Computed values

r2SCAN meta-GGA run on Sc2MgC (P63/mmc) finished: shear modulus G = 36 GPa, elastic modulus (E) = 91 GPa
r2SCAN meta-GGA run on Ti₂NiPt intermetallic (P4/mmm) finished: shear modulus G = 76.4 GPa, elastic modulus (E) = 202 GPa, negative ratio of transverse to axial strain = 0.32, D_calc = 10.1 g/cm3, modulus of hydrostatic compression = 186 GPa, Ranganathan–Ostoja-Starzewski anisotropy index = 0.88
r2SCAN meta-GGA run on Ba₃NiIr₂O₉ (barium nickel iridium oxide) (P6₃/mmc) finished: shear modulus G = 42 GPa, elastic modulus (E) = 113 GPa
r2SCAN meta-GGA run on Ti₇Sn₄ intermetallic (R3̄m) finished: shear modulus G = 46.4 GPa, elastic modulus (E) = 121 GPa, negative ratio of transverse to axial strain = 0.31, D_calc = 6.37 g/cm3, modulus of hydrostatic compression = 103 GPa, Ranganathan–Ostoja-Starzewski anisotropy index = 1.6
r2SCAN+rVV10 run on SbAsTe₃ (C2/m) finished: shear modulus G = 17.1 GPa, elastic modulus (E) = 41.7 GPa, negative ratio of transverse to axial strain = 0.22, D_calc = 6.12 g/cm3, modulus of hydrostatic compression = 22.9 GPa, Ranganathan–Ostoja-Starzewski anisotropy index = 2.3
r2SCAN meta-GGA run on BaNi₂In intermetallic (R3̄m) finished: shear modulus G = 21.6 GPa, elastic modulus (E) = 57.9 GPa, negative ratio of transverse to axial strain = 0.34, D_calc = 6.58 g/cm3, modulus of hydrostatic compression = 56.8 GPa, Ranganathan–Ostoja-Starzewski anisotropy index = 1.7
r2SCAN+rVV10 run on RhPdBi₄ intermetallic (P4/mmm) finished: shear modulus G = 25.4 GPa, elastic modulus (E) = 69.9 GPa, negative ratio of transverse to axial strain = 0.37, D_calc = 11.5 g/cm3, modulus of hydrostatic compression = 91.7 GPa, Ranganathan–Ostoja-Starzewski anisotropy index = 0.85
r2SCAN meta-GGA run on Ir₂B₃ (iridium boride) (C2/m) finished: shear modulus G = 69.9 GPa, elastic modulus (E) = 191 GPa, negative ratio of transverse to axial strain = 0.37, D_calc = 13.7 g/cm3, modulus of hydrostatic compression = 242 GPa, Ranganathan–Ostoja-Starzewski anisotropy index = 2.3
r2SCAN+rVV10 run on La₄ZnSe₃ (lanthanum zinc selenide) (I4/mmm) finished: shear modulus G = 35.2 GPa, elastic modulus (E) = 89.9 GPa, negative ratio of transverse to axial strain = 0.28, D_calc = 6.22 g/cm3, modulus of hydrostatic compression = 67.0 GPa, Ranganathan–Ostoja-Starzewski anisotropy index = 1.8
r2SCAN meta-GGA run on Li₂Tc₄O₉ (lithium technetium oxide) (P3̄c1) finished: shear modulus G = 36 GPa, elastic modulus (E) = 98 GPa
r2SCAN meta-GGA run on CaCu5-type GdFe5 (P6/mmm) finished: shear modulus G = 62.8 GPa, elastic modulus (E) = 160 GPa, negative ratio of transverse to axial strain = 0.27, D_calc = 7.98 g/cm3, modulus of hydrostatic compression = 115 GPa, Ranganathan–Ostoja-Starzewski anisotropy index = 0.12
r2SCAN meta-GGA run on SrZn₅ intermetallic (Pnma) finished: shear modulus G = 35.0 GPa, elastic modulus (E) = 88.5 GPa, negative ratio of transverse to axial strain = 0.27, D_calc = 6.13 g/cm3, modulus of hydrostatic compression = 62.8 GPa, Ranganathan–Ostoja-Starzewski anisotropy index = 0.10
r2SCAN meta-GGA run on SrLaNi8B2 (P6/mmm) finished: shear modulus G = 71.9 GPa, elastic modulus (E) = 186 GPa, negative ratio of transverse to axial strain = 0.29, D_calc = 7.76 g/cm3, modulus of hydrostatic compression = 149 GPa, Ranganathan–Ostoja-Starzewski anisotropy index = 0.07
r2SCAN meta-GGA run on Th2Zn2Te (R-3m) finished: shear modulus G = 47 GPa, elastic modulus (E) = 118 GPa
r2SCAN+U run on MnGaTaO6 (P42nm) finished: shear modulus G = 119 GPa, elastic modulus (E) = 305 GPa, negative ratio of transverse to axial strain = 0.28, D_calc = 7.19 g/cm3, modulus of hydrostatic compression = 234 GPa, Ranganathan–Ostoja-Starzewski anisotropy index = 1.3
r2SCAN meta-GGA run on BaLaScZrO₆ (C2/m) finished: shear modulus G = 87 GPa, elastic modulus (E) = 222 GPa
r2SCAN meta-GGA run on Fe5Ga2B2 (Cmce) finished: shear modulus G = 43 GPa, elastic modulus (E) = 118 GPa
r2SCAN meta-GGA run on IrGe₄ (iridium germanide) (Ccce) finished: shear modulus G = 61.6 GPa, elastic modulus (E) = 156 GPa, negative ratio of transverse to axial strain = 0.26, D_calc = 9.25 g/cm3, modulus of hydrostatic compression = 108 GPa, Ranganathan–Ostoja-Starzewski anisotropy index = 1.1
r2SCAN+rVV10 run on Ti₂IrSe₆ (titanium iridium selenide) (C2/m) finished: shear modulus G = 20.3 GPa, elastic modulus (E) = 51.8 GPa, negative ratio of transverse to axial strain = 0.28, D_calc = 6.47 g/cm3, modulus of hydrostatic compression = 33.3 GPa, Ranganathan–Ostoja-Starzewski anisotropy index = 3.8
r2SCAN+U run on NiRuF₆ (nickel ruthenium fluoride) (R3̄) finished: shear modulus G = 31.5 GPa, elastic modulus (E) = 75.3 GPa, negative ratio of transverse to axial strain = 0.20, D_calc = 4.70 g/cm3, modulus of hydrostatic compression = 38.0 GPa, Ranganathan–Ostoja-Starzewski anisotropy index = 2.5
r2SCAN meta-GGA run on SrIr2In9 (P6/mmm) finished: shear modulus G = 31.2 GPa, elastic modulus (E) = 81.3 GPa, negative ratio of transverse to axial strain = 0.30, D_calc = 8.51 g/cm3, modulus of hydrostatic compression = 66.6 GPa, Ranganathan–Ostoja-Starzewski anisotropy index = 0.26
r2SCAN meta-GGA run on Zr₂IrAs (zirconium iridium arsenide) (P2₁/m) finished: shear modulus G = 71.3 GPa, elastic modulus (E) = 185 GPa, negative ratio of transverse to axial strain = 0.30, D_calc = 9.75 g/cm3, modulus of hydrostatic compression = 148 GPa, Ranganathan–Ostoja-Starzewski anisotropy index = 0.35
r2SCAN meta-GGA run on InSn₅ intermetallic (P1̄) finished: shear modulus G = 22.8 GPa, elastic modulus (E) = 59.7 GPa, negative ratio of transverse to axial strain = 0.31, D_calc = 7.18 g/cm3, modulus of hydrostatic compression = 51.3 GPa, Ranganathan–Ostoja-Starzewski anisotropy index = 2.6
r2SCAN+rVV10 run on CaBiO₃ (calcium bismuth oxide) (P2₁/c) finished: shear modulus G = 56 GPa, elastic modulus (E) = 147 GPa
r2SCAN meta-GGA run on Ca₃SnS₄ (calcium tin sulfide) (P4/mmm) finished: shear modulus G = 37.7 GPa, elastic modulus (E) = 93.7 GPa, negative ratio of transverse to axial strain = 0.24, D_calc = 3.23 g/cm3, modulus of hydrostatic compression = 60.5 GPa, Ranganathan–Ostoja-Starzewski anisotropy index = 0.63
r2SCAN meta-GGA run on Hf₂CN (R3̄m) finished: shear modulus G = 199 GPa, elastic modulus (E) = 477 GPa
r2SCAN meta-GGA run on Rh₄GeAs₃ (Pm) finished: shear modulus G = 74 GPa, elastic modulus (E) = 194 GPa
r2SCAN meta-GGA run on Heusler alloy Ru₂TiGe finished: shear modulus G = 133 GPa, elastic modulus (E) = 339 GPa
r2SCAN meta-GGA run on Ta₆W intermetallic (R3̄) finished: shear modulus G = 74.6 GPa, elastic modulus (E) = 201 GPa, negative ratio of transverse to axial strain = 0.35, D_calc = 17 g/cm3, modulus of hydrostatic compression = 216 GPa, Ranganathan–Ostoja-Starzewski anisotropy index = 0.03
r2SCAN meta-GGA run on CaGe₄O₉ (C2) finished: shear modulus G = 55 GPa, elastic modulus (E) = 145 GPa
r2SCAN meta-GGA run on BaPtAl₉ intermetallic (P6₃/mmc) finished: shear modulus G = 42.7 GPa, elastic modulus (E) = 108 GPa, negative ratio of transverse to axial strain = 0.27, D_calc = 4.53 g/cm3, modulus of hydrostatic compression = 75.2 GPa, Ranganathan–Ostoja-Starzewski anisotropy index = 0.47
r2SCAN+rVV10 run on BaCuMnTe₃ (barium copper manganese telluride) (Cmcm) finished: shear modulus G = 14.5 GPa, elastic modulus (E) = 38.9 GPa, negative ratio of transverse to axial strain = 0.35, D_calc = 6.37 g/cm3, modulus of hydrostatic compression = 41.4 GPa, Ranganathan–Ostoja-Starzewski anisotropy index = 2.0